Computed values

| Formula | Symmetry | Case | Theory | Remark | Work function [eV] |
|---|---|---|---|---|---|
| L10 CoNi(100) | - | - | r2SCAN | - | 4.54 |
| ZrCo3 | R-3m | (01-15) surface | r2SCAN | - | 4.02 |
| Ba6In2O | Fm-3m | (100) surface, ending in Ba over 2 In | r2SCAN | - | 2.30 |
| Zr6CoAs2 | P-62m | (10-10) surface, no spin | r2SCAN | - | 3.78 |
| Fe5Pt4Ni(110) | Pmmm, orthorhombic | 8.6 Å thick film | r2SCAN | - | 4.95 |
| Rh2InAl(221) | Fm-3m, cubic | - | r²SCAN+rVV10 | - | 4.65 |
| Ca2Zn3Ga(20-1) | Cm, monoclinic | CaZn-terminated, with Zn beneath | r2SCAN | - | 2.78 |
| BiTiSe2(01-18) | R-3m, rhombohedral | - | r²SCAN+rVV10 | - | 4.51 |
| MnNi3Ga(131) | Cmmm, orthorhombic | - | r2SCAN | - | 4.46 |
| SnV2O6(10-12) | P-31m, trigonal | - | r2SCAN | - | 5.70 |
| Ti6InSn(011) | Amm2, orthorhombic | Ti-terminated, with In beneath | r2SCAN | - | 4.16 |
| Ba2PdAs2(001) | C2/m, monoclinic | Ba-terminated, with As and Pd beneath | r²SCAN+rVV10 | - | 2.68 |
| A15 Nb3Te(221) | - | - | r2SCAN | - | 3.69 |
| CaLaPd4Ga2 | - | (11-20)-oriented film, approximately 9 Å thick | HSE06 | doubtful: this k-mesh is coarse for a metal | 3.54 |
| MoNiP8(10-11) | P-31c, trigonal | terminated by a half layer of P, with 3 P beneath | r2SCAN | - | 5.10 |
| Ba4Ag3Ga | Pmm2 | (100) surface, ending in half a plane of Ba2Ag2 over Ba2AgGa | r2SCAN | - | 2.44 |